r²SCAN predicts that H6P6Si22Zn (R-3) has a computed least direct gap of 1.71 eV. r²SCAN+U predicts that UNp2F11 (Ibam) has a sizes of spin moments (with spin-orbit coupling, U) of 1.63 μB, a sizes of spin moments (with spin-orbit coupling, Np) of 2.86 μB and a net spin moment (with spin-orbit coupling) of 8.63 μB per formula unit. r²SCAN gives Ag2CuLa8 (C2/m) a volume of 30.9 Å³ per atom. r²SCAN gives MgOSc3 (Cm) a states at the Fermi level of 0.64 per eV per atom. r²SCAN gives Pt2Sc2Si3 (Cmcm) a reflectance (450 nm) of 46 %, a reflectance (550 nm) of 47 %, a reflectance (633 nm) of 50 % and a reflectance (650 nm) of 50 %. CHGNet 0.3.0 (machine-learned potential) predicts that Cu2NiSn (P4/mmm) (-1.5% uniaxial strain along [110]) has a lowest optical phonon at the zone centre (negative if imaginary) of 67.82 cm⁻¹. r²SCAN gives Ce2LiS5Sc (Cmc2_1) an effective density of valence states at 300 K of 6.2e+20 per cm³, a distance to the next valence band of its spin of 0.00 eV and a distance to the valence top of the other spin of 0.99 eV. r²SCAN predicts that Al2Ga3Zn (P-1) has a wavelength (dip in reflectance) of 640 nm and a reflectance (dip in reflectance) of 82 %. r²SCAN gives Na2Y3(TeO3)4Cl3 (C2/c) an electron mass (along b) of 1.0 m_e, an electron mass (at 4° from a) of 1.9 m_e and an electron mass (at 4° from the normal to the ab plane) of 2.6 m_e. r²SCAN+rVV10 gives TaOSCl7 (Pnma) a field gradient Vzz (Ta) of 18.8 ×10²¹ V/m², a field gradient's asymmetry (Ta) of 0.08, a quadrupole coupling size (Ta) of 1438 MHz, a highest NQR line (Ta) of 308 MHz, a field gradient Vzz (O) of 13.2 ×10²¹ V/m² and a field gradient's asymmetry (O) of 0.02. r²SCAN predicts that BaAgF5 (P-1) has an elastic constant (C45) of -2.4 GPa, an elastic constant (C46) of -1.9 GPa and an elastic constant (C56) of 5.3 GPa. r²SCAN gives CaCu7O12 (Im-3) a bulk modulus of 198 GPa. r²SCAN predicts that Mn2Sn5Yb4 (C2/m) has a net moment of 0.00 μB per atom. r²SCAN+rVV10 predicts that Bi2Pb2Se5 (P-3m1) has an exfoliation energy of 18.7 meV/Å², an exfoliation energy of 32 meV/atom and a layer ionisation energy of 5.97 eV. r²SCAN predicts that PdRuZr6 (I4/mmm) has a volume of 20.4 Å³ per atom. r²SCAN predicts that Hf4N2SnZn (P-6m2) has a colour CIELAB (L*) of 77, a colour CIELAB (a*) of 2, a colour CIELAB (b*) of 1 and a colour CIELAB (C*) of 2.